Calculated properties

Task: estimate the BEEF-vdW result for SnHf$_2$S$_3$Se$_3$ in P3m1, trigonal.
Answer: cell volume V 236.7 Å³ and number of atoms in the cell 9

Q: What does PET-OMat-S (machine-learned potential) give for TiWC$_2$ in P$\bar{6}$m2, hexagonal?
A: The volume of the conventional unit cell (4 atoms) is 48.26 Å³.

Task: estimate the GGA-PBE result for SbB$_3$O$_6$ in Cc, monoclinic.
Answer: volume of the conventional unit cell (40 atoms) 990.4 Å³ and volume per atom 24.76 Å³

Q: What does GGA-PBEsol give for B$_2$Al$_2$PAs$_3$ in Cm, monoclinic?
A: The unit-cell volume (16 atoms) is 279.5 Å³.